Simulation summary

| Compound | Functional | Work of interfacial separation [J/m2] | Shortest nearest-neighbour distance across the interface [angstrom] | Interface dipole [eV] |
|---|---|---|---|---|
| YPO$_4$(100) grown on KYS$_2$(0001) | r²SCAN+rVV10 | 0.207 | 2.83 | 0.537 |